1. CuAg$_2$AsSe$_4$ in I-4: HSE06 with spin–orbit coupling minimum electron effective mass m*$_e$,min over all directions 0.068 m₀, largest principal electron effective mass 0.094 m₀, electron effective mass m$_n$* (density of states) 0.074 m₀, effective density of states at the conduction band edge at 300 K 5e+17 cm^-3, valence-band hole effective mass 0.39 m₀, smallest principal hole effective mass 0.27 m₀
2. CaN$_2$ (calcium diazenide) in I4/mmm: HSE06 minimum electron effective mass m*$_e$,min over all directions 0.18 m₀, largest principal electron effective mass 1.2 m₀, electron effective mass m$_n$* (density of states) 1.0 m₀, effective density of states at the conduction band edge at 300 K 2.5e+19 cm^-3, valence-band hole effective mass 1.1 m₀, smallest principal hole effective mass 1.0 m₀
3. FeCuSr$_2$O$_3$S in P4/nmm: HSE06 minimum electron effective mass m*$_e$,min over all directions 14 m₀, electron effective mass m$_n$* (density of states) 13 m₀, effective density of states at the conduction band edge at 300 K 1.2e+21 cm^-3, valence-band hole effective mass 1.3 m₀, smallest principal hole effective mass 0.87 m₀, density-of-states mass m$_d$* for holes 3.3 m₀
4. Ru$_2$ZrBa$_3$O$_9$ in P6$_3$/mmc: HSE06 minimum electron effective mass m*$_e$,min over all directions 0.99 m₀, largest principal electron effective mass 1.6 m₀, electron effective mass m$_n$* (density of states) 0.81 m₀, effective density of states at the conduction band edge at 300 K 1.8e+19 cm^-3, valence-band hole effective mass 2.4 m₀, smallest principal hole effective mass 2.2 m₀